PBEsol run on cubic ScCu4Sn (No. 216) finished: cell volume V = 343.8 Å³, number of atoms in the cell = 24
SevenNet-l3i5 (machine-learned potential) run on tetragonal Pt2Si (diplatinum silicide) (No. 139) (remark: doubtful: this method may have relaxed the cell to another structure than the given one) finished: cell volume V = 94.65 Å³, number of atoms in the cell = 6
optPBE-vdW run on monoclinic SnO2 (stannic oxide) (No. 12) finished: cell volume V = 351.2 Å³, number of formula units Z = 8
rigid-ion Morse (force field) run on tetragonal Mg2ZrTiO6 (No. 123) finished: cell volume V (10 atoms) = 125.5 Å³
r²SCAN run on ScOs2 (Fd-3m) finished: cell volume V = 397.6 Å³, number of formula units Z = 8
PBE run on trigonal PbZnS2 (No. 156) finished: cell volume V (Z = 1) = 107.9 Å³, volume per atom = 26.98 Å³
r²SCAN run on orthorhombic Pt3Te2 (No. 63) finished: cell volume V (20 atoms) = 399.2 Å³
r²SCAN run on triclinic CaPtSiO5 (No. 2) finished: cell volume V (Z = 2) = 184.8 Å³